Simulation summary

tetragonal C3NNb4Ru4 (I4mm)
functional: GGA-PBEsol
cell volume V: 287.3 Å³
number of formula units Z: 2

monoclinic Ge2Sc2SeTe4 (Cm)
functional: r2SCAN+rVV10
volume of the unit cell (Z = 2): 500.6 Å³
volume per atom: 27.81 Å³

rhombohedral CuLi2Mn3O8 (R-3m)
functional: PBE+U
unit cell volume (hexagonal axes, Z = 3): 433.0 Å³

monoclinic MgO4Rb2Sn (P2/m)
functional: r²SCAN
unit cell volume: 115.5 Å³
number of atoms in the cell: 8
volume per atom: 14.44 Å³

zinc-blende CdSe (F-43m)
functional: LDA
unit cell volume (8 atoms): 217.8 Å³

orthorhombic BeF5Lu (Pnma)
functional: r²SCAN
unit cell volume (Z = 4): 348.9 Å³
volume per atom: 12.46 Å³

orthorhombic Fe2ZnZr2 (Immm)
functional: r²SCAN
unit cell volume (Z = 2): 165.4 Å³
volume per atom: 16.54 Å³

trigonal AsAuGe (P3m1)
functional: WC
cell volume: 57.54 Å³
number of formula units Z: 1

Co2Pd3Pt5Cu6 (P1)
functional: r²SCAN
cell volume: 213.8 Å³
number of formula units Z: 1

rhombohedral GePtTe3 (R3m)
functional: r2SCAN+rVV10
unit cell volume (hexagonal axes, 15 atoms): 398.6 Å³

1T-HfS2
functional: MACE-MPA-0+D3(BJ) (machine-learned potential)
unit cell volume: 64.77 Å³
number of atoms in the cell: 3

cubic AgCsS (P213)
functional: r²SCAN
unit-cell volume (Z = 4): 351.7 Å³
volume per atom: 29.31 Å³

SrNi2Si2 (Cmcm)
functional: r²SCAN
volume of the conventional unit cell: 360.2 Å³
number of formula units Z: 4

orthorhombic MoS3TeV (Pmn21)
functional: optB88-vdW
unit cell volume (Z = 2): 241.7 Å³
volume per atom: 20.14 Å³

triclinic C12H16N2NiO8 (P-1)
functional: r2SCAN+rVV10
unit cell volume (39 atoms): 326.8 Å³
volume per atom: 8.380 Å³

SrRhO3 (I4/mcm)
functional: r²SCAN
unit cell volume (20 atoms): 242.4 Å³
volume per atom: 12.12 Å³

triclinic AgInTe4Zr (P1)
functional: r2SCAN+rVV10
volume of the conventional unit cell (49 atoms): 1582 Å³

cubic Co2NiSe4 (Fd-3m)
functional: r²SCAN
volume of the conventional unit cell: 948.5 Å³
number of formula units Z: 8

SrP2O6 (P21/c)
functional: HSE
volume of the conventional unit cell: 1018 Å³
number of formula units Z: 8

monoclinic ordered Ge0.875Si0.125 (Cm)
functional: GFN1-xTB (tight binding)
unit-cell volume (16 atoms): 384.7 Å³

beta1-Ni3Si
functional: HISS
unit cell volume (Z = 1): 40.78 Å³

In3Al2As2P3 (Cm)
functional: GGA-PBE
unit cell volume: 503.0 Å³
number of formula units Z: 2

orthorhombic Al5As6In (Pmm2)
functional: GFN1-xTB (tight binding)
unit cell volume (Z = 1): 267.3 Å³
volume per atom: 22.27 Å³

SiGe (P63/mmc)
functional: WC
volume of the conventional unit cell (4 atoms): 71.01 Å³